Computed values

BrO3Re (Pmn21) was studied in r²SCAN+rVV10, where its net moment per formula unit equals 0.00 μB.

LiSc2Tc (Fm-3m) was studied in r2SCAN, where its total magnetic moment per formula unit equals 0.00 μ_B.

Within r²SCAN+U, BiCaNiO5 (P21/c) is found to have a total magnetic moment of 0.00 μB/formula unit.

Within PBE, GaHf2Ni3Ti3 (P63/mcm) is found to have a net magnetic moment of 0.00 μB per formula unit.

Within r2SCAN, Cs3Mo15Te17 (P63/m) is found to have a total spin moment of 0.00 μB/formula unit.

Within r²SCAN+rVV10, Sc2HfSe5 (C2/m) is found to have a total magnetic moment per formula unit of 0.00 μ_B.

Ni6Cu2N (Fm-3m) was studied in r2SCAN, where its total magnetic moment equals 0.00 μB per formula unit.

Within r²SCAN+rVV10, BaLa2Sb2 (P4/mbm) is found to have a net magnetic moment of 0.00 μB/formula unit.

Co3Cu (I4/mmm) was studied in r2SCAN (remark: another spin order may be lower), where its net magnetic moment equals 5.76 μB/formula unit.

Within LDA, AlV2Zn5 (C222) (remark: another spin order may be lower) is found to have a net magnetic moment of 3.50 μB/formula unit.

Within HSE06, Rh2CoPtAl4 (R-3m) is found to have a magnetic moment of 1.85 μB/formula unit.

Within r2SCAN, Ag6As6GdNaO24Sr4 (P1) (remark: the magnetic order is undecided) is found to have a net magnetic moment of 7.00 μB per formula unit.